DFT results

Within DFT (r2SCAN), interstitial F next to interstitial O in diamond-cubic Ge (Fd-3m) is found to have a (+/-) thermodynamic transition level above the valence band edge of -0.02 eV. F on O's site in rhombohedral LaGaO3 (R-3c) was studied in hybrid DFT (HSE06), where its (+/-) thermodynamic transition level above the valence band edge equals 5.24 eV and its (+/-) thermodynamic transition level below the conduction band edge equals 0.23 eV. Within r²SCAN+rVV10 with HSE06 band edges, the H(i) defect in hexagonal ordered Ba1.5Sr1.5SbN (P63/mmc, #194) is found to have a (+/-) thermodynamic transition level above the valence band edge of 1.14 eV. Nb on Hf's site next to a vacancy of Hf in monoclinic HfO2 (P21/c) was studied in PBE0 (remark: the host may rearrange around Nb_Hf–v_Hf(+1); Nb_Hf–v_Hf can rearrange into a lower defect), where its (+/3-) thermodynamic transition level above the valence band edge equals 2.18 eV. Within hybrid DFT (HSE06), interstitial O in La3AgO6 (P2/m) (remark: further charges may be stable) is found to have a (2+/0) thermodynamic transition level above the valence band edge of 0.95 eV, a (2+/0) thermodynamic transition level below the conduction band edge of 1.52 eV, a (0/2-) thermodynamic transition level above the valence band edge of 1.95 eV and a (0/2-) thermodynamic transition level below the conduction band edge of 0.51 eV. Within r²SCAN+rVV10 with HSE06 band edges, Rb vacancy in Rb2Se2 (P-62m) (site 3g at 0.65 0 0.5) (remark: further charges may be stable) is found to have an acceptor ionization energy (0/-) of 1.19 eV and a (0/-) thermodynamic transition level below the conduction band edge of 0.68 eV. Within hybrid DFT (HSE06), the O(N) defect in sinoite (disilicon dinitride oxide) is found to have a (+/-) thermodynamic transition level above the valence band edge of 4.56 eV and a (+/-) thermodynamic transition level below the conduction band edge of 2.05 eV. Ba vacancy in LiBaAs (P-6m2) was studied in r²SCAN+rVV10 with HSE06 band edges (remark: further charges may be stable), where its (2+/2-) thermodynamic transition level above the valence band edge equals 0.11 eV and its (2+/2-) thermodynamic transition level below the conduction band edge equals 1.11 eV. Within DD-RSH-CAM, the Zn(i) defect in monoclinic zinc tungstate (remark: further charges may be stable) is found to have a (2+/+) thermodynamic transition level above the valence band edge of 4.23 eV and a (2+/+) thermodynamic transition level below the conduction band edge of 1.25 eV. Al on Zn's site in MgZn2O3 (Imm2) was studied in r²SCAN with HSE06 band edges (remark: further charges may be stable), where its (+/0) thermodynamic transition level above the valence band edge equals 3.14 eV and its donor ionization energy (+/0) equals 0.06 eV. Within DFT (r2SCAN), Mg(B)–Mg(B) in cubic boron nitride (BN) (F-43m, #216) is found to have an acceptor ionization energy (0/-) of 0.43 eV and a (-/2-) thermodynamic transition level above the valence band edge of 1.49 eV. Within DD-RSH-CAM, C on O's site in Pb(OH)Cl (C2/m) (remark: further charges may be stable) is found to have a (+/0) thermodynamic transition level above the valence band edge of 2.83 eV, a donor ionization energy (+/0) of 1.78 eV, a (0/2-) thermodynamic transition level above the valence band edge of 3.09 eV and a (0/2-) thermodynamic transition level below the conduction band edge of 1.52 eV. Within r²SCAN with HSE06 band edges, N on O's site in Ca3Al2Si3O12 (Ia-3d) is found to have a (2+/+) thermodynamic transition level above the valence band edge of 1.05 eV, a (2+/+) thermodynamic transition level below the conduction band edge of 6.02 eV, a (+/0) thermodynamic transition level above the valence band edge of 1.69 eV, a donor ionization energy (+/0) of 5.38 eV, an acceptor ionization energy (0/-) of 3.25 eV and a (0/-) thermodynamic transition level below the conduction band edge of 3.82 eV. Within DD-RSH-CAM, the Cu(Ba) defect in trigonal BaCu2GeS4 (P3121, #152) is found to have an acceptor ionization energy (0/-) of 0.91 eV and a (0/-) thermodynamic transition level below the conduction band edge of 2.16 eV. The Be(B) defect in orthorhombic Lu3B5O12 (Pmna, #53) (site multiplicity 8, Wyckoff letter i, coordinates 0.2, 0.47, 0.85) was studied in hybrid DFT (HSE06) (remark: further charges may be stable), where its acceptor ionization energy (0/-) equals 0.79 eV and its (0/-) thermodynamic transition level below the conduction band edge equals 6.38 eV. N on O's site in CaZr(SO4)3 (R3c) (site 18b at 0.19 0.45 0.32) was studied in r²SCAN with HSE06 band edges, where its (+/0) thermodynamic transition level above the valence band edge equals 1.27 eV, its donor ionization energy (+/0) equals 4.63 eV, its acceptor ionization energy (0/-) equals 2.44 eV and its (0/-) thermodynamic transition level below the conduction band edge equals 3.46 eV. The Eu(Y) defect in monoclinic Sr6Y2Ga4O15 (C2, #5) was studied in r²SCAN with HSE06 band edges, where its (+/0) thermodynamic transition level above the valence band edge equals 1.10 eV, its donor ionization energy (+/0) equals 4.13 eV, its acceptor ionization energy (0/-) equals 4.10 eV and its (0/-) thermodynamic transition level below the conduction band edge equals 1.13 eV. The F(Se) defect in trigonal ordered MgSe0.5S0.5 (P3m1, #156) was studied in r²SCAN with HSE06 band edges (remark: further charges may be stable), where its (+/-) thermodynamic transition level above the valence band edge equals 3.43 eV and its (+/-) thermodynamic transition level below the conduction band edge equals 0.43 eV. Li on Ca's site in beta-Ca2SiO4 (P21/c) (site 4e at 0.3 0.66 0.57) was studied in hybrid DFT (HSE06) (remark: further charges may be stable), where its acceptor ionization energy (0/-) equals 0.79 eV and its (0/-) thermodynamic transition level below the conduction band edge equals 5.85 eV. The N(S) defect in triclinic AgBiP2S6 (P-1, #2) (site multiplicity 2, Wyckoff letter i, coordinates 0.32, 0.3, 0.03) was studied in r²SCAN+rVV10 with HSE06 band edges (remark: further charges may be stable), where its acceptor ionization energy (0/-) equals 0.17 eV and its (0/-) thermodynamic transition level below the conduction band edge equals 1.74 eV. Within r²SCAN with HSE06 band edges, the Gd(Zn) defect in tetragonal Cs3ZnH5 (I4/mcm, #140) (remark: 4f levels left out) is found to have a (+/0) thermodynamic transition level above the valence band edge of 2.02 eV, a donor ionization energy (+/0) of 1.69 eV, an acceptor ionization energy (0/-) of 3.21 eV and a (0/-) thermodynamic transition level below the conduction band edge of 0.50 eV. Si on P's site in α-ZnP2 (P43212) (site 8b at 0.18 0.7 0.44) was studied in DD-RSH-CAM, where its (+/0) thermodynamic transition level above the valence band edge equals 0.27 eV, its donor ionization energy (+/0) equals 1.89 eV, its acceptor ionization energy (0/-) equals 0.84 eV and its (0/-) thermodynamic transition level below the conduction band edge equals 1.31 eV. Rb on Bi's site in RbBiCr4O14 (P21/c) was studied in hybrid DFT (HSE06) (remark: further charges may be stable), where its (0/2-) thermodynamic transition level above the valence band edge equals 1.33 eV and its (0/2-) thermodynamic transition level below the conduction band edge equals 2.09 eV. The O(Cl) defect in cubic cesium hexachlorogermanate (Cs2GeCl6) (Fm-3m, #225) was studied in hybrid DFT (HSE06), where its (+/0) thermodynamic transition level above the valence band edge equals 1.82 eV, its donor ionization energy (+/0) equals 1.64 eV, its acceptor ionization energy (0/-) equals 2.50 eV and its (0/-) thermodynamic transition level below the conduction band edge equals 0.97 eV. The S(In) defect in orthorhombic AIS was studied in hybrid DFT (HSE06), where its (+/0) thermodynamic transition level above the valence band edge equals 0.29 eV, its donor ionization energy (+/0) equals 1.32 eV, its acceptor ionization energy (0/-) equals 0.94 eV and its (0/-) thermodynamic transition level below the conduction band edge equals 0.67 eV. Within r²SCAN with HSE06 band edges, Nb-site vanadium in cubic Ba2GaNbO6 (Fm-3m, #225) (remark: further charges may be stable) is found to have a (-/2-) thermodynamic transition level above the valence band edge of 3.53 eV, a (-/2-) thermodynamic transition level below the conduction band edge of 1.28 eV, a (2-/3-) thermodynamic transition level above the valence band edge of 4.53 eV and a (2-/3-) thermodynamic transition level below the conduction band edge of 0.28 eV. The Mo(i) defect in ZB gallium(III) arsenide was studied in r²SCAN with HSE06 band edges, where its (2+/+) thermodynamic transition level above the valence band edge equals 0.31 eV, its (2+/+) thermodynamic transition level below the conduction band edge equals 1.04 eV, its (+/0) thermodynamic transition level above the valence band edge equals 0.78 eV and its donor ionization energy (+/0) equals 0.57 eV. The N(O) defect in orthorhombic YBO2Se (Cmc21, #36) (4a site at (0, 0.03, 0.08)) was studied in r²SCAN with HSE06 band edges, where its acceptor ionization energy (0/-) equals 0.12 eV and its (0/-) thermodynamic transition level below the conduction band edge equals 3.16 eV. The H(i) defect in magnesite (magnesium carbonate) (R-3c, #167) was studied in r²SCAN with HSE06 band edges, where its (+/-) thermodynamic transition level above the valence band edge equals 3.90 eV and its (+/-) thermodynamic transition level below the conduction band edge equals 3.26 eV. The V(Mg) defect in tetragonal MgBeSi2P4 (I-4, #82) was studied in r²SCAN with HSE06 band edges (remark: further charges may be stable), where its (-/2-) thermodynamic transition level above the valence band edge equals 1.28 eV and its (-/2-) thermodynamic transition level below the conduction band edge equals 0.69 eV. Within hybrid DFT (HSE06), the Ti(i) defect in β-gallium(III) oxide (remark: further charges may be stable) is found to have a (2+/+) thermodynamic transition level above the valence band edge of 4.09 eV, a (2+/+) thermodynamic transition level below the conduction band edge of 0.12 eV, a (+/0) thermodynamic transition level above the valence band edge of 4.18 eV and a donor ionization energy (+/0) of 0.03 eV. The Li(Zn) defect in orthorhombic ordered Hg0.5Zn0.5Se (Pna21, #33) was studied in DD-RSH-CAM, where its (+/0) thermodynamic transition level above the valence band edge equals 0.01 eV, its donor ionization energy (+/0) equals 1.44 eV, its acceptor ionization energy (0/-) equals 0.05 eV and its (0/-) thermodynamic transition level below the conduction band edge equals 1.41 eV.